DFT results

Crystal  Space group  Functional  Result
Tl2SiSe3  P-1  r²SCAN+rVV10  cell volume (Z = 2) 342.4 Å³
rhombohedral calcium molybdenum nitride (CaMo2N2)  R-3m  DFT (r2SCAN)  volume of the conventional unit cell (hexagonal axes, Z = 3) 186.6 Å³
tetragonal HfTaAg intermetallic  P4/nmm  DFT-LDA  unit-cell volume 106.3 Å³; number of formula units Z 2
cubic copper arsenide (Cu3As)  Pm-3m  B3LYP  volume of the conventional unit cell (Z = 1) 100.8 Å³
tetragonal Rh2PtIn intermetallic  I4/mmm  SG4  unit cell volume (8 atoms) 121.7 Å³; volume per atom 15.21 Å³
tetragonal sodium lithium titanium oxide (NaLi2Ti4O8)  P-4m2  DFT (r2SCAN)  volume of the conventional unit cell 144.6 Å³; number of atoms in the cell 15
Zr2InN MAX phase  -  DFT-LDA  volume of the unit cell 133.3 Å³; number of formula units Z 2
rhombohedral iron molybdenum oxide (Fe2Mo2O9)  R-3  r²SCAN+U  conventional cell volume (hexagonal axes, 39 atoms) 835.4 Å³; volume per atom 21.42 Å³
hexagonal tin cobalt germanide (SnCo3Ge2)  P6/mmm  DFT-LDA  volume of the conventional unit cell (6 atoms) 83.23 Å³
monoclinic cesium thallium vanadium oxide (CsTlV2O6)  C2/c  DFT (r2SCAN)  cell volume (Z = 4) 765.6 Å³; volume per atom 19.14 Å³
Sr2ZrRuO6  P4/mbm  SevenNet-0 (machine-learned potential)  cell volume V 269.1 Å³; number of formula units Z 2
tetragonal BaAlIn3 intermetallic  I4mm  WC  cell volume V 273.7 Å³; number of formula units Z 2
InSc2AlO6  R3  DFT (PBEsol)  unit cell volume (hexagonal axes, 30 atoms) 331.0 Å³
Cs4BaCaCl4IBr3  Amm2  MACE-MPA-0 (machine-learned potential)  cell volume V 1225 Å³; number of formula units Z 2; volume per atom 43.74 Å³
orthorhombic CaPtTl2 intermetallic  Cmcm  DFT (r2SCAN)  volume of the conventional unit cell 384.3 Å³; number of formula units Z 4; volume per atom 24.02 Å³
vacancy-ordered double perovskite Cs2PdI6  -  DFT (r2SCAN)  unit cell volume (36 atoms) 1535 Å³